Computed values

Q: What does HSEsol give for Mn1 Nb2 Ti3 (R-3m)?
A: The Hill shear modulus is 82.57 GPa, the Hill-averaged Young's modulus is 213.9 GPa, the c11 is 282.8 GPa, the c12 is 86.30 GPa, the c13 is 134.1 GPa and the c33 is 304.7 GPa.

Q: What does GGA-PBEsol give for Mg3 Se2 Te2 Zn1 (Pmm2)?
A: The Hill shear modulus is 15.12 GPa, the Hill-averaged Young's modulus is 40.71 GPa, the isotropic Poisson ratio (VRH) is 0.347, the longitudinal wave speed c_L in a polycrystal is 3.999 km/s and the aggregate shear-wave velocity V_S is 1.937 km/s.